When Fe2Pt2Al [C2/m] is calculated with PBEsol, the cell volume (10 atoms) is 133.5 Å³.